DFT results

crystal, space group, method, result
BaSiP2, C2/c, r2SCAN+rVV10, energy above hull 0.0 meV/atom; cohesive energy 4.43 eV/atom; density 3.85 g/cm³
SrO (100) deposited on La2Hf2O7 (110), -, r2SCAN+rVV10, work of separation 1.17 J/m²; shortest distance across 2.09 Å; interface dipole -1.15 eV
TlPdCl3, Pm-3m, r2SCAN, energy above hull 6 meV/atom; cohesive energy 2.91 eV/atom; density 5.74 g/cm³; formation energy with spin-orbit coupling -0.860 eV/atom
KBa2IrO4, I4/mmm, HSE06, calculated band gap 1.93 eV
BaPdRuO6, P312, r2SCAN, magnetic moment 0.22 μB/atom
Sr2PbGe2, Cmmm, r2SCAN, resistivity times mean free path along worst axis 31.1 ×10⁻¹⁶ Ω m²
Eu3Sb4S9, Pnma, "HSE06, corrected for spin-orbit coupling", formation energy -1.04 eV/atom
ZrNi2B2, I4/mmm, r2SCAN, permittivity at 633 nm (ε1) -5.8; permittivity at 633 nm (ε2) 16